Calculated properties

formula; space group; theory; absorption of a small sphere in water (400 to 700 nm) [μm²/μm³]; absorption of a small sphere in water (700 to 1350 nm) [μm²/μm³]
LaMg2Bi3 intermetallic; Pmc2_1, No. 26; r2SCAN+rVV10; 12; 4.2
La2BiTe; R-3m; r2SCAN+rVV10; 11; 13
Au5Ge2Bi2; C2/m, No. 12; r²SCAN; 14; 3.8
Mg2Rh5GaP2; P4/mbm; r²SCAN; 17; 5.9
NdNiO2; P4/mmm; r2SCAN+U; 9.3; 9.5
Ag3ScSb3Se8; R-3m, No. 166; r²SCAN; 8.1; 2.6
Y2RuAg; P4/mmm; r²SCAN; 21; 5.7
La4SbPTe2; P2/m, No. 10; r2SCAN+rVV10; 8.8; 15
Hg3Ga2I2 (mercury gallium iodide); P2/m, No. 10; r2SCAN+rVV10; 17; 3.9
Hf2PdPt3 intermetallic; Pmc2_1, No. 26; r²SCAN; 12; 3.6
NiRh2B2 (nickel rhodium boride); C2/c, No. 15; r²SCAN; 15; 5.1
Ta15Nb intermetallic; Cmmm, No. 65; r²SCAN; 19; 3.5
CaPd; Cmcm; r²SCAN; 27; 5.2
Ba2PdZn6Al intermetallic; R-3m, No. 166; r²SCAN; 19; 4.6
La2Cu3Si5 (lanthanum copper silicide); Ibam, No. 72; r²SCAN; 13; 4.3
RhZn6 intermetallic; Cmmm, No. 65; r²SCAN; 15; 5.8